Computed values

Formula; Symmetry; Case; Functional; Remark; Result
SmKO2; R-3m; -; BEEF-vdW; -; "D(E) averaged from about 0.2 eV below to about 0.2 eV above E_F 1.165 states/eV per atom; mean Fermi velocity ⟨v_F⟩ 0.608 10⁵ m/s; spin polarization near the Fermi level 100 %; largest local magnetic moment (spin contribution) 5.053 Bohr magnetons"
PtTi2ZrSi4; Pm; ε_biax = +0.8% in the (001) plane; optPBE-vdW; -; D(E) averaged from about 0.2 eV below to about 0.2 eV above E_F 0.520 states/eV per atom
LaSn2; Fd-3m; -; AM05; -; D(E) averaged from about 0.2 eV below to about 0.2 eV above E_F 0.795 states/eV per atom
Al3Ni3RuTi; Amm2; -0.8% uniaxial strain parallel to [100]; HSE; -; D(E) averaged from about 0.2 eV below to about 0.2 eV above E_F 0.374 states/eV per atom
AuSi4As2; C2/m; with the lattice vectors of AuSi4P2; mBEEF; -; D(E) averaged from about 0.2 eV below to about 0.2 eV above E_F 0.241 states/eV per atom
AgSe; I4/m; +2.4% uniaxial strain along [001]; DFT-LDA; -; D(E) averaged from about 0.2 eV below to about 0.2 eV above E_F 0.356 states/eV per atom
tetragonal CuSrO2; -; ε_biax = +0.8% in the (001) plane; r²SCAN; -; "D(E) averaged from about 0.2 eV below to about 0.2 eV above E_F 0.178 states/eV per atom; mean Fermi velocity ⟨v_F⟩ 6.818 10⁵ m/s; strain energy per atom 1.905 meV per atom; mean in-plane stress σ_∥ (positive = tensile) 2.849 GPa"
WSeTe; P-3m1; -; MGGAC; -; D(E) averaged from about 0.2 eV below to about 0.2 eV above E_F 0.390 states/eV per atom
SnBa; R-3m; -; HSE12s; doubtful; "D(E) averaged from about 0.2 eV below to about 0.2 eV above E_F 0.565 states/eV per atom; mean Fermi velocity ⟨v_F⟩ 7.073 10⁵ m/s"
GeTi3C3Sn; Amm2; -; HISS; -; D(E) averaged from about 0.2 eV below to about 0.2 eV above E_F 0.270 states/eV per atom
Al4Cu2Ru; I4/mmm; -; HSE; -; D(E) averaged from about 0.2 eV below to about 0.2 eV above E_F 0.353 states/eV per atom
PtNiTe4; P2/m; -; OFR2; -; D(E) averaged from about 0.2 eV below to about 0.2 eV above E_F 0.497 states/eV per atom